[PBEsol] Ca2OsBiO6 (No. 148) (remark: doubtful: the cell isn't fully relaxed): reflectance at 589 nm = 24.88 %, refractive index at 589 nm = 2.842, extinction coefficient at 589 nm = 0.610, refractive index at 193 nm = 1.932, extinction coefficient at 193 nm = 1.124
[r2SCAN] CaAg4P2 (No. 166): reflectance at 589 nm = 47.44 %, refractive index at 589 nm = 4.142, extinction coefficient at 589 nm = 2.254, refractive index at 193 nm = 1.367, extinction coefficient at 193 nm = 1.729